DFT results

When HgS (P3221) is measured, the linear thermal expansion coefficient is 18 10⁻⁶/K (cinnabar, single crystal, in the basal plane) and the linear thermal expansion coefficient is 18.8 10⁻⁶/K (cinnabar (α), along c, 293 to 473 K). At the r2SCAN+rVV10 level, cinnabar (HgS) (P3221) shows a thermal expansion at 300 K (a) of 15.9 ppm/K, a thermal expansion at 300 K (b) of 15.9 ppm/K and a thermal expansion at 300 K (c) of 21.0 ppm/K. According to r2SCAN+rVV10, GaAlSb2 (I-42d) has a thermal expansion at 300 K (a) of 5.6 ppm/K, a thermal expansion at 300 K (b) of 5.6 ppm/K and a thermal expansion at 300 K (c) of 5.2 ppm/K. At the DFT-r2SCAN level, D019 Fe<sub>3</sub>Sn (P6<sub>3</sub>/mmc) shows a thermal expansion at 300 K (a) of 22.0 ppm/K, a thermal expansion at 300 K (b) of 22.0 ppm/K and a thermal expansion at 300 K (c) of 1.5 ppm/K. As measured, LaCrO3 (R-3c) has a linear thermal expansion coefficient of 9.2 10⁻⁶/K (rhombohedral) and a linear thermal expansion coefficient of 9.5 10⁻⁶/K (rhombohedral, ceramic, above the 240-290 C phase transition). According to r2SCAN+U, LaCrO3 (R-3c) has a thermal expansion at 300 K (a) of 3.3 ppm/K, a thermal expansion at 300 K (b) of 3.3 ppm/K and a thermal expansion at 300 K (c) of 16.4 ppm/K. According to DFT-r2SCAN, 3R-silver indium oxide has a thermal expansion at 300 K (a) of 8.0 ppm/K, a thermal expansion at 300 K (b) of 8.0 ppm/K and a thermal expansion at 300 K (c) of 2.9 ppm/K. At the DFT-r2SCAN level, rhombohedral ordered Zr<sub>0.5</sub>Ti<sub>0.5</sub>N (R-3m) shows a thermal expansion at 300 K (a) of 7.6 ppm/K, a thermal expansion at 300 K (b) of 7.6 ppm/K and a thermal expansion at 300 K (c) of 7.1 ppm/K. According to DFT-r2SCAN, rhombohedral YCo<sub>12</sub>B<sub>6</sub> (R-3m) has a thermal expansion at 300 K (a) of 11.2 ppm/K, a thermal expansion at 300 K (b) of 11.2 ppm/K and a thermal expansion at 300 K (c) of 5.3 ppm/K.